Simulation summary

1. MnFeB2 in Amm2, (001) in-plane biaxial strain of +3%: DFT (r2SCAN) average DOS within approximately ±0.2 eV of the Fermi level 0.329 states/eV per atom, average electron speed at the Fermi level 4.300 10⁵ m/s, spin polarisation in the vicinity of the Fermi level -14.33 %, largest local spin magnetic moment μ_spin 2.663 μB, energy relative to the unstrained structure 23.71 meV/atom, mean in-plane stress (negative in compression) 14.71 GPa
2. HfVS2Se2 in P-3m1: r²SCAN+rVV10 average DOS within approximately ±0.2 eV of the Fermi level 0.277 states/eV per atom, spin polarisation in the vicinity of the Fermi level 84.21 %, largest local spin magnetic moment μ_spin 1.362 μB, local orbital moment on the most magnetic species -0.031 μB
3. WMoPt2 in Pmm2: HSEsol average DOS within approximately ±0.2 eV of the Fermi level 0.417 states/eV per atom, average electron speed at the Fermi level 5.358 10⁵ m/s
4. CaPd2Sn in P4/mmm: hybrid DFT (HSE06) average DOS within approximately ±0.2 eV of the Fermi level 0.239 states/eV per atom, average electron speed at the Fermi level 8.164 10⁵ m/s, Voigt–Reuss–Hill shear modulus 25.03 GPa, Hill Young's modulus EH 68.63 GPa, elastic stiffness coefficient c11 145.2 GPa, elastic stiffness coefficient c12 58.78 GPa
5. HfGeS in P4/nmm, (100) facet, 5.4 Å thick: DFT (r2SCAN) average DOS within approximately ±0.2 eV of the Fermi level 0.603 states/eV per atom
6. HfZrNi2Si4 in P4mm, at 4 GPa: DFT (r2SCAN) average DOS within approximately ±0.2 eV of the Fermi level 0.566 states/eV per atom
7. ScTiP2 in R-3m, under 5 GPa: BEEF-vdW average DOS within approximately ±0.2 eV of the Fermi level 0.512 states/eV per atom, average electron speed at the Fermi level 4.335 10⁵ m/s
8. Nb2WMo4 in Fmm2, uniaxially strained by +1.2% along [010]: DFT (r2SCAN) average DOS within approximately ±0.2 eV of the Fermi level 0.526 states/eV per atom, energy relative to the unstrained structure 1.627 meV/atom, applied uniaxial stress (σ > 0 for tension) 2.786 GPa